At the DFT-r2SCAN level, tolovkite (IrSbS) in P2_13, cubic shows a Bader partial charge averaged over Ir sites of -0.24 e, a Bader partial charge averaged over Sb sites of 0.87 e and a Bader partial charge averaged over S sites of -0.63 e. At the r²SCAN with hybrid band edges level, the GaN/a-Ga0.8Zr0.2O1.6 interface (remark: a learned potential made the glass; this method failed a lab check: barrier for electrons) shows an electron tunneling barrier of 0.694 eV.